| Compound | Symmetry | Theory | Unit cell volume [Å³] | Number of formula units Z |
|---|---|---|---|---|
| trigonal Li4Pd2HF | P3m1, no. 156 | r2SCAN | 86.88 | 1 |